First-principles data

Calculations on p-type carriers in trigonal AlAsO4 (space group P3_121) with r²SCAN+SOC (remark: The holes are so heavy that they may hop rather than move in bands, which the calculation assumes) yield a thermopower at 300 K for a doping level of 1e+18 cm⁻³ of 793 uV/K, a thermopower at 300 K for a doping level of 1e+19 cm⁻³ of 595 uV/K, a thermopower at 300 K for a doping level of 1e+20 cm⁻³ of 396 uV/K and a thermopower at 300 K for a doping level of 1e+21 cm⁻³ of 198 uV/K.
Calculations on conduction-band electrons in HT-TiPtGe (space group Pnma) with r²SCAN+SOC (remark: The undoped crystal's own electrons and holes change the coefficient by 10 μV/K or more up to 10²⁰ per cm³ at 300 K, up to 10²¹ at 600 K and up to 10²¹ at 900 K, and the second set's often at heavier doping and lower temperature too. Those values, of which some even have their sign reversed, hang on the overlap, and on giving electrons and holes the same relaxation time. HSE06 gives these bands no gap) yield a thermopower at 300 K for a doping level of 1e+18 cm⁻³ of 25 uV/K, a thermopower at 300 K for a doping level of 1e+19 cm⁻³ of 22 uV/K, a thermopower at 300 K for a doping level of 1e+20 cm⁻³ of -10 uV/K and a thermopower at 300 K for a doping level of 1e+21 cm⁻³ of -39 uV/K.
Calculations on conduction-band electrons in triclinic Cs2LiNbS4 (space group P-1) with r²SCAN+SOC yield a thermopower at 300 K for a doping level of 1e+18 cm⁻³ of -610 uV/K, a thermopower at 300 K for a doping level of 1e+19 cm⁻³ of -413 uV/K, a thermopower at 300 K for a doping level of 1e+20 cm⁻³ of -226 uV/K and a thermopower at 300 K for a doping level of 1e+21 cm⁻³ of -88 uV/K.
Calculations on p-type carriers in triclinic ordered Hf0.25Ti0.75O2 (space group P-1) with r²SCAN+SOC yield a thermopower at 300 K for a doping level of 1e+18 cm⁻³ of 656 uV/K, a thermopower at 300 K for a doping level of 1e+19 cm⁻³ of 458 uV/K, a thermopower at 300 K for a doping level of 1e+20 cm⁻³ of 272 uV/K and a thermopower at 300 K for a doping level of 1e+21 cm⁻³ of 120 uV/K.
Calculations on conduction-band electrons in monoclinic Bi14Mo5O36 (space group C2) with hybrid DFT (HSE06) yield a thermopower at 300 K for a doping level of 1e+18 cm⁻³ of -605 uV/K, a thermopower at 300 K for a doping level of 1e+19 cm⁻³ of -408 uV/K, a thermopower at 300 K for a doping level of 1e+20 cm⁻³ of -216 uV/K and a thermopower at 300 K for a doping level of 1e+21 cm⁻³ of -56 uV/K.
Calculations on holes in α-Bi2O2(SeO3) (space group Aem2) with r²SCAN+SOC yield a thermopower at 300 K for a doping level of 1e+18 cm⁻³ of 622 uV/K, a thermopower at 300 K for a doping level of 1e+19 cm⁻³ of 424 uV/K, a thermopower at 300 K for a doping level of 1e+20 cm⁻³ of 228 uV/K and a thermopower at 300 K for a doping level of 1e+21 cm⁻³ of 53 uV/K.
With r²SCAN+SOC, we obtain for conduction-band electrons in tetragonal ordered GaSb0.75As0.25 (space group I-42m) (remark: The undoped crystal's own electrons and holes change the coefficient by 10 μV/K or more up to 10¹⁸ per cm³ at 600 K and up to 10¹⁹ at 900 K, and the second set's often at heavier doping and lower temperature too. Those values hang on the gap, and on giving electrons and holes the same relaxation time. r2SCAN usually makes a gap too narrow. HSE06 gives these bands a gap of 0.73 eV) a thermopower at 300 K for a doping level of 1e+18 cm⁻³ of -232 uV/K, a thermopower at 300 K for a doping level of 1e+19 cm⁻³ of -126 uV/K and a thermopower at 300 K for a doping level of 1e+20 cm⁻³ of -52 uV/K.
With HSE06+SOC, we obtain for p-type carriers in monoclinic BiTeSe (space group C2/m) a thermopower at 300 K for a doping level of 1e+18 cm⁻³ of 133 uV/K, a thermopower at 300 K for a doping level of 1e+19 cm⁻³ of 188 uV/K, a thermopower at 300 K for a doping level of 1e+20 cm⁻³ of 114 uV/K and a thermopower at 300 K for a doping level of 1e+21 cm⁻³ of 49 uV/K.
With HSE06+SOC, we obtain for electrons in BaMg3Sn2 (space group C2/m) a thermopower at 300 K for a doping level of 1e+18 cm⁻³ of 14 uV/K, a thermopower at 300 K for a doping level of 1e+19 cm⁻³ of 14 uV/K, a thermopower at 300 K for a doping level of 1e+20 cm⁻³ of 13 uV/K and a thermopower at 300 K for a doping level of 1e+21 cm⁻³ of -11 uV/K.
Calculations on holes in Ag2CdSiTe2Se2 (space group C2) with HSE06+SOC yield a thermopower at 300 K for a doping level of 1e+18 cm⁻³ of 436 uV/K, a thermopower at 300 K for a doping level of 1e+19 cm⁻³ of 256 uV/K, a thermopower at 300 K for a doping level of 1e+20 cm⁻³ of 149 uV/K and a thermopower at 300 K for a doping level of 1e+21 cm⁻³ of 67 uV/K.
With HSE06+SOC, we obtain for conduction-band electrons in monoclinic Al2(PO4)(OH)3 (space group C2/m) a thermopower at 300 K for a doping level of 1e+18 cm⁻³ of -400 uV/K, a thermopower at 300 K for a doping level of 1e+19 cm⁻³ of -209 uV/K and a thermopower at 300 K for a doping level of 1e+20 cm⁻³ of -67 uV/K.
With HSE06+SOC, we obtain for p-type carriers in zincblende CdS a thermopower at 300 K for a doping level of 1e+18 cm⁻³ of 577 uV/K, a thermopower at 300 K for a doping level of 1e+19 cm⁻³ of 380 uV/K, a thermopower at 300 K for a doping level of 1e+20 cm⁻³ of 200 uV/K and a thermopower at 300 K for a doping level of 1e+21 cm⁻³ of 67 uV/K.
With HSE06+SOC, we obtain for p-type carriers in hexagonal CaAgP (space group P-62m) a thermopower at 300 K for a doping level of 1e+18 cm⁻³ of 262 uV/K, a thermopower at 300 K for a doping level of 1e+19 cm⁻³ of 107 uV/K and a thermopower at 300 K for a doping level of 1e+20 cm⁻³ of 34 uV/K.
With HSE06+SOC, we obtain for conduction-band electrons in rhombohedral MgPtO3 (space group R3c) a thermopower at 300 K for a doping level of 1e+18 cm⁻³ of -682 uV/K, a thermopower at 300 K for a doping level of 1e+19 cm⁻³ of -485 uV/K, a thermopower at 300 K for a doping level of 1e+20 cm⁻³ of -290 uV/K and a thermopower at 300 K for a doping level of 1e+21 cm⁻³ of -122 uV/K.
Calculations on conduction-band electrons in monoclinic Bi2O3 (space group P2_1/c) with HSE06+SOC yield a thermopower at 300 K for a doping level of 1e+18 cm⁻³ of -625 uV/K, a thermopower at 300 K for a doping level of 1e+19 cm⁻³ of -427 uV/K, a thermopower at 300 K for a doping level of 1e+20 cm⁻³ of -236 uV/K and a thermopower at 300 K for a doping level of 1e+21 cm⁻³ of -71 uV/K.
Calculations on conduction-band electrons in monoclinic Zn2GaAsO6 (space group C2/c) with HSE06+SOC yield a thermopower at 300 K for a doping level of 1e+18 cm⁻³ of -332 uV/K, a thermopower at 300 K for a doping level of 1e+19 cm⁻³ of -150 uV/K and a thermopower at 300 K for a doping level of 1e+20 cm⁻³ of -41 uV/K.
With r²SCAN+SOC, we obtain for conduction-band electrons in monoclinic Ca2Bi2O2Se3 (space group C2/m) (remark: The undoped crystal's own electrons and holes change the coefficient by 10 μV/K or more up to 10¹⁹ per cm³ at 900 K, and the second set's often at heavier doping and lower temperature too. Those values hang on the gap, and on giving electrons and holes the same relaxation time. r2SCAN usually makes a gap too narrow. HSE06 gives these bands a gap of 0.97 eV) a thermopower at 300 K for a doping level of 1e+18 cm⁻³ of -541 uV/K, a thermopower at 300 K for a doping level of 1e+19 cm⁻³ of -349 uV/K, a thermopower at 300 K for a doping level of 1e+20 cm⁻³ of -184 uV/K and a thermopower at 300 K for a doping level of 1e+21 cm⁻³ of -62 uV/K.
With r²SCAN+SOC, we obtain for conduction-band electrons in monoclinic Ag2HgSnSe2S2 (space group C2) (remark: The undoped crystal's own electrons and holes change the coefficient by 10 μV/K or more up to 10¹⁸ per cm³ at 600 K and up to 10¹⁹ at 900 K, and the second set's often at heavier doping and lower temperature too. Those values hang on the gap, and on giving electrons and holes the same relaxation time. r2SCAN usually makes a gap too narrow. HSE06 gives these bands a gap of 0.74 eV) a thermopower at 300 K for a doping level of 1e+18 cm⁻³ of -174 uV/K, a thermopower at 300 K for a doping level of 1e+19 cm⁻³ of -62 uV/K and a thermopower at 300 K for a doping level of 1e+20 cm⁻³ of -24 uV/K.
With HSE06+SOC, we obtain for p-type carriers in rhombohedral Ag6MgF8 (space group R-3) (remark: The holes are so heavy that they may hop rather than move in bands, which the calculation assumes) a thermopower at 300 K for a doping level of 1e+18 cm⁻³ of 846 uV/K, a thermopower at 300 K for a doping level of 1e+19 cm⁻³ of 648 uV/K, a thermopower at 300 K for a doping level of 1e+20 cm⁻³ of 450 uV/K and a thermopower at 300 K for a doping level of 1e+21 cm⁻³ of 250 uV/K.
With r²SCAN+SOC, we obtain for conduction-band electrons in rhombohedral LuBiO2 (space group R-3m) (remark: The undoped crystal's own electrons and holes change the coefficient by 10 μV/K or more up to 10²¹ per cm³ at 300 K, up to 10²¹ at 600 K and up to 10²¹ at 900 K, and the second set's often at heavier doping and lower temperature too. Those values, of which some even have their sign reversed, hang on the overlap, and on giving electrons and holes the same relaxation time. r2SCAN can close a real gap. HSE06 gives these bands no gap) a thermopower at 300 K for a doping level of 1e+18 cm⁻³ of -3 uV/K, a thermopower at 300 K for a doping level of 1e+19 cm⁻³ of -3 uV/K, a thermopower at 300 K for a doping level of 1e+20 cm⁻³ of -1 uV/K and a thermopower at 300 K for a doping level of 1e+21 cm⁻³ of 1 uV/K.
With r²SCAN+SOC, we obtain for p-type carriers in monoclinic Pb(SeO3)2 (space group P2_1/c) a thermopower at 300 K for a doping level of 1e+18 cm⁻³ of 628 uV/K, a thermopower at 300 K for a doping level of 1e+19 cm⁻³ of 430 uV/K, a thermopower at 300 K for a doping level of 1e+20 cm⁻³ of 237 uV/K and a thermopower at 300 K for a doping level of 1e+21 cm⁻³ of 75 uV/K.
With r²SCAN+SOC, we obtain for holes in MgHg2Se2S (space group Cmc21) (remark: The undoped crystal's own electrons and holes change the coefficient by 10 μV/K or more up to 10¹⁸ per cm³ at 900 K, and the second set's often at heavier doping and lower temperature too. Those values hang on the gap, and on giving electrons and holes the same relaxation time. r2SCAN usually makes a gap too narrow. HSE06 gives these bands a gap of 1.21 eV) a thermopower at 300 K for a doping level of 1e+18 cm⁻³ of 494 uV/K, a thermopower at 300 K for a doping level of 1e+19 cm⁻³ of 304 uV/K, a thermopower at 300 K for a doping level of 1e+20 cm⁻³ of 152 uV/K and a thermopower at 300 K for a doping level of 1e+21 cm⁻³ of 55 uV/K.
With HSE06+SOC, we obtain for conduction-band electrons in tetragonal ZrO2 a thermopower at 300 K for a doping level of 1e+18 cm⁻³ of -484 uV/K, a thermopower at 300 K for a doping level of 1e+19 cm⁻³ of -289 uV/K, a thermopower at 300 K for a doping level of 1e+20 cm⁻³ of -117 uV/K and a thermopower at 300 K for a doping level of 1e+21 cm⁻³ of -36 uV/K.
With r²SCAN+SOC, we obtain for conduction-band electrons in orthorhombic Cu3VTe2Se2 (space group Cmm2) (remark: The undoped crystal's own electrons and holes change the coefficient by 10 μV/K or more up to 10¹⁸ per cm³ at 600 K and up to 10²⁰ at 900 K, and the second set's often at heavier doping and lower temperature too. Those values, of which some even have their sign reversed, hang on the gap, and on giving electrons and holes the same relaxation time. r2SCAN usually makes a gap too narrow) a thermopower at 300 K for a doping level of 1e+18 cm⁻³ of -659 uV/K, a thermopower at 300 K for a doping level of 1e+19 cm⁻³ of -462 uV/K, a thermopower at 300 K for a doping level of 1e+20 cm⁻³ of -275 uV/K and a thermopower at 300 K for a doping level of 1e+21 cm⁻³ of -123 uV/K.